Calculated properties

Within GGA-PBE, Hf2Ni2Sn [P4/mbm, no. 127] is found to have a unit cell volume (10 atoms) of 169.9 Å³ and a volume per atom of 16.99 Å³.